First-principles data

| Crystal | Space group | Theory | Remark | Result |
|---|---|---|---|---|
| TlAs₄O₆F | P1 | rev-vdW-DF2 | - | unit cell volume 231.2 Å³; number of atoms in the cell 12 |
| InEuBS₄ | P4̄2c | r2SCAN+rVV10 | - | unit cell volume 293.0 Å³; number of atoms in the cell 14 |
| Sn₃HfS₈ | C2/m | PBE+D3(BJ) | - | unit cell volume 537.9 Å³; number of atoms in the cell 24 |
| VTa₅ | P4/mmm | r2SCAN+D3(BJ)-ATM | - | unit cell volume 102.9 Å³; number of formula units Z 1; volume per atom 17.14 Å³ |
| LiAuI₂ | R3m | PBEsol | - | unit cell volume (hexagonal axes, 12 atoms) 389.1 Å³ |
| Fe2ScCl8 | Cm | r2SCAN+U+rVV10 | - | unit cell volume 570.5 Å³; number of atoms in the cell 22 |
| PbO | Fm3̄m | HISS+SOC | - | unit cell volume (Z = 4) 138.6 Å³ |
| LaAl2ScO6 | P3m1 | MACE-MPA-0 (machine-learned potential) | - | unit cell volume (10 atoms) 113.1 Å³ |
| Ba4CeMn3O12 | R-3m | r2SCAN+U | - | unit cell volume (hexagonal axes, Z = 3) 842.4 Å³; volume per atom 14.04 Å³ |
| In₅Ag₃ | Pmmm | PBEsol | - | unit cell volume (Z = 1) 169.7 Å³; volume per atom 21.21 Å³ |
| SnGeSeTe | Pmn2₁ | rev-vdW-DF2 | - | unit cell volume (8 atoms) 222.8 Å³ |
| pre-perovskite PbTiO3 | I4/m | r2SCAN+rVV10 | - | unit cell volume (40 atoms) 576.7 Å³; volume per atom 14.42 Å³ |
| Sb₃AsO₂S₄ | Cm | HSE06+D3(BJ) | doubtful: it relaxed to a cell whose proportions differ from the given one's by over 8% | unit cell volume (Z = 2) 395.1 Å³ |
| HfZn₄GeSi₂N₈ | P1 | PET-OMat-S (machine-learned potential) | - | unit cell volume (Z = 1) 186.1 Å³ |
| SiBrF₃ | R3m | rev-vdW-DF2 | - | unit cell volume (hexagonal axes, 15 atoms) 345.0 Å³ |
| Sb₃AsTe₆ | P2₁/m | r2SCAN+rVV10 | - | unit cell volume 672.2 Å³; number of atoms in the cell 20; volume per atom 33.61 Å³ |